| Crystal | Space group | Method | Result |
|---|---|---|---|
| RaKPS4 | Pnma, #62 | r²SCAN+rVV10 | closest P–S contact distance 2.04 Å; closest Ra–S contact distance 3.20 Å; closest K–S contact distance 3.41 Å |
| Pd2Mn2Li8O11 | P1, #1 | r²SCAN+U | closest Mn–O contact distance 1.84 Å; closest Li–O contact distance 1.91 Å; closest Pd–O contact distance 2.00 Å |